We ran r2SCAN, harmonic on Fe2IrSi in F-43m and found that its softest optical mode frequency at the Γ point (r2SCAN, negative for an unstable mode) is 211 cm⁻¹, its highest q = 0 phonon frequency from the analytic part of the r2SCAN dynamical matrix is 300 cm⁻¹, its ω_min at cell-doubling q-points (r2SCAN, negative if imaginary) is 96 cm⁻¹, its max. imag. phonon freq. (r2SCAN, listed as negative, 0 if none) is 0 cm⁻¹, its upper limit of the r2SCAN phonon spectrum is 333 cm⁻¹ and its average phonon frequency ⟨ω⟩ calculated with r2SCAN is 219 cm⁻¹.
When BaMg2Si2O7 in C2/c is calculated with r2SCAN, harmonic, the softest optical mode frequency at the Γ point (r2SCAN, negative for an unstable mode) is 54 cm⁻¹, the highest q = 0 phonon frequency from the analytic part of the r2SCAN dynamical matrix is 1041 cm⁻¹, the ω_min at cell-doubling q-points (r2SCAN, negative if imaginary) is 32 cm⁻¹, the max. imag. phonon freq. (r2SCAN, listed as negative, 0 if none) is 0 cm⁻¹, the upper limit of the r2SCAN phonon spectrum is 1059 cm⁻¹ and the average phonon frequency ⟨ω⟩ calculated with r2SCAN is 448 cm⁻¹.
We ran r2SCAN, harmonic on YAl2 in Fd-3m and found that its softest optical mode frequency at the Γ point (r2SCAN, negative for an unstable mode) is 163 cm⁻¹, its highest q = 0 phonon frequency from the analytic part of the r2SCAN dynamical matrix is 391 cm⁻¹, its ω_min at cell-doubling q-points (r2SCAN, negative if imaginary) is 114 cm⁻¹, its max. imag. phonon freq. (r2SCAN, listed as negative, 0 if none) is 0 cm⁻¹, its upper limit of the r2SCAN phonon spectrum is 391 cm⁻¹ and its average phonon frequency ⟨ω⟩ calculated with r2SCAN is 209 cm⁻¹.
When Zr6Os7Ga16 in Fm-3m is calculated with r2SCAN, harmonic, the softest optical mode frequency at the Γ point (r2SCAN, negative for an unstable mode) is -40 cm⁻¹, the highest q = 0 phonon frequency from the analytic part of the r2SCAN dynamical matrix is 263 cm⁻¹, the ω_min at cell-doubling q-points (r2SCAN, negative if imaginary) is -40 cm⁻¹, the max. imag. phonon freq. (r2SCAN, listed as negative, 0 if none) is -40 cm⁻¹ and the upper limit of the r2SCAN phonon spectrum is 268 cm⁻¹.
When GdY2Sc3O6(O2)3 in Cm is calculated with harmonic phonons (r2SCAN, with PBEsol's Born charges), the softest optical mode frequency at the Γ point (r2SCAN, negative for an unstable mode) is 139 cm⁻¹, the highest q = 0 phonon frequency from the analytic part of the r2SCAN dynamical matrix is 917 cm⁻¹, the ω_min at cell-doubling q-points (r2SCAN, negative if imaginary) is 87 cm⁻¹, the max. imag. phonon freq. (r2SCAN, listed as negative, 0 if none) is 0 cm⁻¹, the upper limit of the r2SCAN phonon spectrum is 919 cm⁻¹ and the average phonon frequency ⟨ω⟩ calculated with r2SCAN is 362 cm⁻¹.
When Ag2S in P212121 is calculated with r2SCAN, harmonic, the softest optical mode frequency at the Γ point (r2SCAN, negative for an unstable mode) is 25 cm⁻¹, the highest q = 0 phonon frequency from the analytic part of the r2SCAN dynamical matrix is 272 cm⁻¹, the ω_min at cell-doubling q-points (r2SCAN, negative if imaginary) is 18 cm⁻¹, the max. imag. phonon freq. (r2SCAN, listed as negative, 0 if none) is 0 cm⁻¹, the upper limit of the r2SCAN phonon spectrum is 276 cm⁻¹ and the average phonon frequency ⟨ω⟩ calculated with r2SCAN is 123 cm⁻¹.
We ran r2SCAN, harmonic on Hf2SnN MAX phase in P63/mmc and found that its softest optical mode frequency at the Γ point (r2SCAN, negative for an unstable mode) is 54 cm⁻¹, its highest q = 0 phonon frequency from the analytic part of the r2SCAN dynamical matrix is 515 cm⁻¹, its ω_min at cell-doubling q-points (r2SCAN, negative if imaginary) is 32 cm⁻¹, its max. imag. phonon freq. (r2SCAN, listed as negative, 0 if none) is 0 cm⁻¹, its upper limit of the r2SCAN phonon spectrum is 523 cm⁻¹ and its average phonon frequency ⟨ω⟩ calculated with r2SCAN is 214 cm⁻¹.
When FeCo2Pd2Pt in Amm2 is calculated with r2SCAN, harmonic, the softest optical mode frequency at the Γ point (r2SCAN, negative for an unstable mode) is 95 cm⁻¹, the highest q = 0 phonon frequency from the analytic part of the r2SCAN dynamical matrix is 232 cm⁻¹, the ω_min at cell-doubling q-points (r2SCAN, negative if imaginary) is 32 cm⁻¹, the max. imag. phonon freq. (r2SCAN, listed as negative, 0 if none) is 0 cm⁻¹, the upper limit of the r2SCAN phonon spectrum is 253 cm⁻¹ and the average phonon frequency ⟨ω⟩ calculated with r2SCAN is 160 cm⁻¹.